First-principles data

| Compound | Symmetry | Method | Remark | Result |
|---|---|---|---|---|
| MgSn2F6 | C2/c | DFT-PBE | - | cell volume V 775.1 Å³; number of atoms in the cell 36 |
| Ag$_{4}$Al$_{3}$ | C2/m | DFT-PBEsol | - | cell volume V 226.1 Å³; number of formula units Z 2; volume per atom 16.15 Å³ |
| W4SeTe7 | P3m1 | DFT (LDA) | - | cell volume V 284.0 Å³; number of formula units Z 1 |
| Pb$_{2}$CdH$_{6}$ | I4/mmm | DFT-PBEsol | - | cell volume V (Z = 2) 216.0 Å³ |
| WHfNbO$_{6}$ | P312 | rMS-RPBEl | - | cell volume V 105.0 Å³; number of formula units Z 1; volume per atom 11.67 Å³ |
| AgYF2I2 | R3m | SevenNet-l3i5+D3(BJ) (machine-learned potential) | - | cell volume V (hexagonal axes, Z = 3) 460.4 Å³; volume per atom 25.58 Å³ |
| SrGe$_{2}$Bi | P4/mmm | DFT-PBEsol | - | cell volume V (Z = 1) 98.76 Å³ |
| PtMn | R-3m | DFT (LDA) | not the ground state; doubtful | cell volume V (hexagonal axes) 152.1 Å³; number of formula units Z 6; volume per atom 12.68 Å³ |